tetragonal AIS, electrons in the conduction band by HSE06+SOC -> peak thermoelectric power factor per relaxation time at room temperature 1.6 ×10¹⁰ W/(m K² s), peak thermoelectric power factor per relaxation time at 600 K 4.4 ×10¹⁰ W/(m K² s), peak thermoelectric power factor per relaxation time at 900 K 7.9 ×10¹⁰ W/(m K² s)